AsBiTe₃ [#160]
functional: optB86b-vdW
magnetic moment: 0.00 μB per formula unit

CaSbTe₂YZn [#166]
functional: DFT-r2SCAN
magnetic moment: 0.00 μB per formula unit

AgIn₄Rh₅ [#83]
functional: DFT-r2SCAN
magnetic moment: 0.00 μB per formula unit

CoGa₂Sc₅ [#55]
functional: DFT-r2SCAN
remark: the magnetic order is undecided
magnetic moment: 0.00 μB per formula unit

Co₃In₂IrTi₂ [#129]
functional: DFT-r2SCAN
magnetic moment: 1.11 μB per formula unit

BiHf₆N₂ [#162]
functional: DFT-r2SCAN
remark: the magnetic order is undecided
magnetic moment: 0.28 μB per formula unit

Ba₅Ca₇ [#25]
functional: DFT-r2SCAN
magnetic moment: 0.1 μB per formula unit

LaY3Ni14 [R3m]
functional: r²SCAN+rVV10
remark: another spin order may be lower
magnetic moment: 3.55 μB per formula unit